compound; symmetry; case; functional; result
AgAu2; I41/amd; -; r²SCAN; density of states at the Fermi level 0.27 per eV per atom
film of Pd (001) on Mo2N (100); -; -; r²SCAN+rVV10; interfacial distance 2.22 Å
monoclinic potassium silver chloride KAgCl2; P2_1/c, no. 14; -; r²SCAN+rVV10; "energy above the convex hull 16 meV atom⁻¹; E_coh per atom 3.14 eV atom⁻¹; crystallographic density Dx 3.54 g cm⁻³"
B1 MgO; -; Cr at an interstitial site, in the growth environment that most promotes this defect; r²SCAN with HSE06 band edges; "defect formation energy at the valence band maximum (q = +3) -1.12 eV; defect formation energy at the valence band maximum (q = +2) 1.95 eV; defect formation energy at the valence band maximum (q = +1) 5.69 eV; defect formation energy at the valence band maximum (q = 0) 11.44 eV; defect formation energy at the valence band maximum (q = -1) 18.44 eV"